Calculated properties

Mn₂Ca₃P₄ [C2/m, no. 12] by r2SCAN → unit cell volume (18 atoms) 371.0 Å³, volume per atom 20.61 Å³
Pb₂Au₃Ag₃ [R3m, no. 160] by PBEsol → volume of the unit cell (hexagonal axes) 467.6 Å³, number of formula units Z 3